First-principles data

Task: estimate the r2SCAN+rVV10 with HSE06 band edges result for Va<sub>Zn</sub> in ZnBeTe<sub>2</sub> in Pmn2<sub>1</sub> (remark: further charges may be stable).
Answer: (1−/2−) charge transition level above the VBM 0.65 eV and (1−/2−) charge transition level below the CBM 1.92 eV

Q: What does r2SCAN+rVV10 give for In<sub>5</sub>As<sub>3</sub>S<sub>3</sub> in Pmm2 (T/K = 600)?
A: The frequency at 50% cumulative lattice thermal conductivity is 29 cm-1 and the frequency at 90% cumulative lattice thermal conductivity is 77 cm-1.

Q: What does r2SCAN give for Zr<sub>6</sub>ON in R32?
A: The electric field gradient V<sub>zz</sub> at O is -0.34 ×10²¹ V/m², the EFG asymmetry (O) is 0.00, the O NQCC (absolute value) is 0.210 MHz, the max. NQR freq. (O) is 0.063 MHz, the electric field gradient V<sub>zz</sub> at N is -0.23 ×10²¹ V/m² and the EFG asymmetry (N) is 0.00.

Q: What does r2SCAN give for Sc<sub>2</sub>HfZn in P4/mmm?
A: The Sc–Zn nearest-neighbor distance is 2.91 Å and the Sc–Hf nearest-neighbor distance is 3.19 Å.

Task: estimate the r2SCAN+rVV10 result for single-layer WSSe (Se side down) on a TaN(110) electrode.
Answer: rigid work of separation 1.150 J m-2, interlayer distance 2.631 Å, work function Φ of the contact 4.354 eV and change in vacuum level upon adsorption of the 2D material 0.291 eV

Q: What does r2SCAN+rVV10 give for ZnGa<sub>4</sub>P<sub>4</sub>S in R3m?
A: The density ρ is 4.16 g/cc, the formation energy ΔE<sub>cp</sub> relative to the most competing phases is 15 meV per atom and the cohesive energy is 3.70 eV/atom.

Q: What does r2SCAN+rVV10 give for amorphous germanium-silicon-tellurium-selenium (25 at.% Ge, 8 at.% Si, 14 at.% Te and 53 at.% Se) (remark: a learned potential made the glass; its conductivities tend to be high)?
A: The glass-limit thermal conductivity at 300 K from Cahill's formula is 0.27 W/(m·K), the high-temperature minimum thermal conductivity (Cahill model) is 0.28 W/(m·K), the v<sub>L</sub> is 2.32 km s⁻¹ and the v<sub>T</sub> is 1.31 km s⁻¹.

Task: estimate the r2SCAN+rVV10 result for SbPCl<sub>4</sub>F<sub>6</sub> in P4/n.
Answer: hole effective mass in the ab plane 8.7 mₑ and c-axis hole effective mass 38 mₑ

Task: estimate the r2SCAN result for YNiB<sub>2</sub> in Amm2 (+2.25% strain along the [100] axis, no transverse cell relaxation).
Answer: average nearest-neighbor distance ⟨d<sub>NN</sub>⟩ 1.976 Å, minimum distance from Y to its nearest neighbors 2.750 Å and maximum first-shell Y–neighbour separation r<sub>max</sub> 3.165 Å

Q: What does r2SCAN give for NaClO3 in P213 (remark: signs depend on the cell's orientation)?
A: The electro-optic coefficient r<sub>41</sub> is -0.21 pm/V.

Q: What does r2SCAN+rVV10 give for HfTaSe<sub>4</sub> in P3m1?
A: The maximum local magnetic moment is 0.44 Bohr magnetons, the spontaneous magnetization is 0.00 T, the absolute value of the spin polarization at E<sub>F</sub> is 0.00 % and the energy change from FM to the most stable non-FM ordering is -8 meV per magnetic atom.

Q: What does r2SCAN+rVV10 give for P-3m1 Co2AlSi2(0001) on R-3m KBiS2(11-20) (remark: this method failed a lab check: work of separation)?
A: The interfacial work of separation is 0.95 J m-2.